Simulation summary

Sr3CdO4 (Cmmm) / r²SCAN+rVV10 / net magnetic moment: 0.00 μB/formula unit
MnP-type ruthenium arsenide / r²SCAN / net magnetic moment: 0.00 μB/formula unit